First-principles data

formula	space group	case	functional	remark	result
tetragonal IrCo14Ni	P4/mmm, tetragonal	gallium-on-cobalt substitution (Ga_Co) (site 5 of 5), 1 in every 28 substituted	r2SCAN	doubtful	total spin magnetic moment of the cell 52.95 Bohr magnetons
cubic perovskite RbCaH3	-	silver-on-calcium substitution (Ag_Ca), 1 in every 8 substituted	PBEsol	-	total spin magnetic moment of the cell 1 Bohr magnetons; largest on-site spin moment 0.239 Bohr magnetons
trigonal Ta2WVS8	P3m1, trigonal	neutral vanadium-on-tantalum antisite defect (site 1 of 2), 36 atoms per supercell	HSE06+D3(BJ)	-	total spin magnetic moment of the cell 8.017 Bohr magnetons; largest on-site spin moment 1.718 Bohr magnetons
monoclinic KCr5Se8	C2/m, monoclinic	neutral vacant selenium site (Va_Se) (site 3 of 4), 28 atoms per supercell	TASK	-	total spin magnetic moment of the cell 32 Bohr magnetons; largest on-site spin moment 3.751 Bohr magnetons